Computed values

We ran HSE06 on Pt2VO6 (platinum vanadium oxide) (space group C2/m, No. 12) (temperature: 300) and found that its 4ph share of the total scattering rate of heat-carrying phonons at 300 K (HSE06 phonon BTE) is 3.7 % and its phonon mean free path at which the normalized cumulative κ_L reaches 0.5 (BTE with HSE06, T = 300 K) is 145.4 nm.

We ran HSE06 on MnPt2Se6 (space group C2/m) (temperature: 300) and found that its 4ph share of the total scattering rate of heat-carrying phonons at 300 K (HSE06 phonon BTE) is 11.9 % and its phonon mean free path at which the normalized cumulative κ_L reaches 0.5 (BTE with HSE06, T = 300 K) is 34.9 nm.